Calculated properties

Calculations on C6H10N2O4 in Ibam with MACE-MPA-0+D3(BJ) (machine-learned potential) yield a cell volume V of 737.3 Å³ and a number of atoms in the cell of 88.
With r2SCAN, we obtain for Sm4TaN5 in C2/m a conventional cell volume (Z = 2) of 291.8 Å³.
With PBEsol, we obtain for PtCu in C2 a unit cell volume (Z = 8) of 214.0 Å³.
Calculations on Ba2Cu3O4Cl2 in I4/mmm with r2SCAN yield a unit cell volume (Z = 2) of 427.5 Å³.
With r2SCAN, we obtain for SeS3 in P21 a volume of the conventional unit cell of 483.8 Å³ and a number of atoms in the cell of 16.
Calculations on MnFe6Pd in Pmm2 with PBEsol yield a unit cell volume (Z = 1) of 92.94 Å³.
With r²SCAN+rVV10, we obtain for Cd5Te4S in R3m a unit cell volume (hexagonal axes) of 976.8 Å³ and a number of formula units Z of 3.
Calculations on Ni5AlAs in P4/mmm with PET-OMat-S (machine-learned potential) yield a cell volume V of 85.07 Å³ and a number of formula units Z of 1.
With LAK, we obtain for YPd2Ge2 in I4/mmm a cell volume V of 189.8 Å³, a number of atoms in the cell of 10 and a volume per atom of 18.98 Å³.
With PET-MAD-S 1.6 (machine-learned potential), we obtain for CaAuZn2 in Cmcm a volume of the unit cell (Z = 4) of 311.6 Å³.
Calculations on In2GaAlAs4 in Cm with PBE yield a cell volume of 423.2 Å³ and a number of atoms in the cell of 16.
With PBEsol, we obtain for InAl2N3 in P-3m1 a conventional cell volume of 58.23 Å³ and a number of formula units Z of 1.
With HSE06, we obtain for Cu8Ti15NbO40 in P1 a volume of the unit cell (Z = 1) of 682.9 Å³.
With SCAN0, we obtain for LaScRh2Te2 in P-4m2 a volume of the unit cell of 135.5 Å³ and a number of formula units Z of 1.
Calculations on CsBe2NpCl8 in R-3 with r²SCAN+rVV10 yield a unit cell volume (hexagonal axes) of 933.1 Å³ and a number of formula units Z of 3.
With r2SCAN, we obtain for Cs4KS5 in Cm a unit cell volume (40 atoms) of 1681 Å³.
Calculations on BaRhIrSn2 in I-4m2 with PBEsol yield a cell volume of 233.5 Å³, a number of atoms in the cell of 10 and a volume per atom of 23.35 Å³.
With r2SCAN, we obtain for InSn2Te4 in I-42d a cell volume V of 976.9 Å³ and a number of atoms in the cell of 28.
Calculations on AgZn7Hf8F48 in P-1 with r2SCAN yield a cell volume V of 932.5 Å³, a number of atoms in the cell of 64 and a volume per atom of 14.57 Å³.
With r2SCAN, we obtain for LiLaMgIrO6 in R3 a unit cell volume (hexagonal axes) of 347.1 Å³, a number of atoms in the cell of 30 and a volume per atom of 11.57 Å³.
Calculations on NbCu in R-3m with SevenNet-l3i5 (machine-learned potential) yield a volume of the conventional unit cell (hexagonal axes) of 95.09 Å³, a number of formula units Z of 3 and a volume per atom of 15.85 Å³.
Calculations on Mo2Co in Fm-3m with PET-OMat-S (machine-learned potential) yield a volume of the unit cell of 188.3 Å³, a number of atoms in the cell of 12 and a volume per atom of 15.69 Å³.
With MACE-MPA-0 (machine-learned potential), we obtain for Fe2Pt2Ni3 in C2/m a unit cell volume of 181.3 Å³ and a number of formula units Z of 2.
Calculations on NbMo3 in R-3m with PET-OMAD-S (machine-learned potential) yield a conventional cell volume (hexagonal axes, 12 atoms) of 189.7 Å³.
With r2SCAN, we obtain for HfSi4C4Sn in Cm a conventional cell volume of 278.8 Å³ and a number of atoms in the cell of 20.
With PBE, we obtain for W4Ti in R-3m a conventional cell volume (hexagonal axes, 15 atoms) of 239.2 Å³.
With r2SCAN, we obtain for PrB4 in P4/mbm a cell volume V (Z = 4) of 219.2 Å³ and a volume per atom of 10.96 Å³.
With EAM (force field), we obtain for Fe2CoPtNi8 in Amm2 a conventional cell volume of 267.2 Å³ and a number of atoms in the cell of 24.
With r2SCAN, we obtain for NpNi2Ge2 in I4/mmm a unit cell volume of 161.4 Å³ and a number of formula units Z of 2.
With PBEsol, we obtain for Zr2GeSiTe8 in Pmmm a cell volume of 365.6 Å³ and a number of atoms in the cell of 12.
Calculations on In2GaAlO6 in P-6m2 with PBEsol yield a cell volume of 112.6 Å³ and a number of formula units Z of 1.
Calculations on Be2Si2AsP3 in Pm with PBEsol yield a unit cell volume of 136.4 Å³, a number of formula units Z of 1 and a volume per atom of 17.05 Å³.